Compound  Symmetry  Theory  Density of states at the Fermi level [per eV per atom]
ZrAgZnSn  Pmmm  r2SCAN  0.33
Al14 Cu3 S24  Cm  r2SCAN  0.21
YIr6Si4  P-6m2  r2SCAN  0.27
Ga4 Ir5 Y2  Fmmm  r2SCAN  0.50
Al1 Ba1 Ni1  P213  r2SCAN  0.73
Al2 Au5 Sr1  Immm  r2SCAN  0.33